Calculated properties

PBEsol gives Fe5Pb (space group Cmmm) a volume of 13.0 Å³/atom.

PBEsol gives ZnLa₃O (space group Pm-3m) a lowest optical phonon at the zone centre (negative if imaginary) of 61.25 cm⁻¹.

r2SCAN with HSE06 band edges gives Dy(IO3)3 (space group P21/c) (remark: only lower bounds) a p type limit above valence band of 1.21 eV.

r2SCAN with HSE06 band edges gives an Al atom occupying a Sn lattice site (AlSn) in SnGeO₄ (space group Cmmm) (in the growth that favours it most) (remark: further charges may be stable) a formation energy with Fermi level at valence band top (charge -1) of 2.25 eV.

r²SCAN gives BaCoRhAs₂ (space group I-4m2) a largest spin moment within a sphere of 1.46 μB.

r²SCAN predicts that PrZn2 (space group Imma) has a width of hyperbolic range of 0.00 eV and a mean interband ε2 from 800 to 2500 nm of 38.

PBEsol gives Cu₂CdSiSe₂Te₂ (space group Fmm2) a bulk modulus of 62 GPa.

r2SCAN+rVV10 predicts that Mg₃ZnPo₄ (space group P-43m) has a field gradient Vzz (Mg) of 0.26 ×10²¹ V/m², a field gradient's asymmetry (Mg) of 0.00, a quadrupole coupling size (Mg) of 1.26 MHz, a highest NQR line (Mg) of 0.377 MHz, a field gradient Vzz (Zn) of 0.00 ×10²¹ V/m² and a field gradient Vzz (Po) of 28.0 ×10²¹ V/m².

r²SCAN predicts that Mg4Rh5Ir (space group P4/mmm) has a sizes of spin moments (with spin-orbit coupling, Ir) of 0.57 μB.

r2SCAN+rVV10 gives RbYbInSe3 (space group Cmcm) a net spin moment (with spin-orbit coupling) of 0.10 μB per formula unit.

r²SCAN gives CoGaSn (space group I4/mmm) a mean Bader basin volume (Co) of 13.7 Å³, a mean Bader basin volume (Ga) of 13.5 Å³ and a mean Bader basin volume (Sn) of 20.9 Å³.

r²SCAN predicts that VFeCoNi (space group Pmmm) has a mean Bader charge (V) of 1.04 e, a mean Bader charge (Fe) of -0.02 e, a mean Bader charge (Co) of -0.41 e and a mean Bader charge (Ni) of -0.61 e.